Computed values

At the PBEsol level, LaRuSi [P4/nmm] shows a conventional cell volume (6 atoms) of 124.6 Å³.
According to MACE-MPA-0 (machine-learned potential), Ba3SiO5 [I4/mcm] has a volume of the conventional unit cell of 628.8 Å³ and a number of atoms in the cell of 36.
According to r2SCAN, Y2Pd4AlSn3 [P-4m2] has a volume of the unit cell (Z = 1) of 207.6 Å³.
According to r2SCAN, MoCo5 [Cmmm] has a cell volume (12 atoms) of 136.2 Å³.
According to r²SCAN+D3(BJ), AuSbS2 [Cm] has a cell volume (8 atoms) of 185.7 Å³ and a volume per atom of 23.22 Å³.
At the MACE-MPA-0 (machine-learned potential) level, LaY3Co4 [Imm2] shows a unit-cell volume (Z = 2) of 333.9 Å³.
At the r²SCAN+U level, DyV8O12 [C2/c] shows a cell volume of 950.9 Å³ and a number of formula units Z of 4.
At the rVV10 level, BiPS4 [Ibca] shows a unit cell volume of 2348 Å³ and a number of formula units Z of 16.
At the HSE06 level, BaTi2N2Se2 [Immm] shows a conventional cell volume (14 atoms) of 256.2 Å³.
According to r2SCAN, MgHfIrPd [F-43m] has a volume of the unit cell (16 atoms) of 263.5 Å³.
According to r2SCAN, Y2SeO6 [I-42m] has a volume of the conventional unit cell of 243.0 Å³ and a number of formula units Z of 2.
According to r2SCAN, ZnSiN2 [R3m] has a volume of the unit cell (hexagonal axes, 12 atoms) of 125.8 Å³ and a volume per atom of 10.48 Å³.
At the HSE06+D3(BJ) level, C2H4Se2 [Pna21] shows a unit-cell volume (32 atoms) of 480.9 Å³.
According to r²SCAN+rVV10, LiCoSe2 [P-3m1] has a unit cell volume (Z = 1) of 65.36 Å³.
According to HSE06, Nb3Te [Pm-3n] has a unit cell volume (8 atoms) of 143.6 Å³ and a volume per atom of 17.95 Å³.
According to r²SCAN+rVV10, SnCd3S2Se2 [R3m] has a unit cell volume (hexagonal axes) of 534.9 Å³ and a number of atoms in the cell of 24.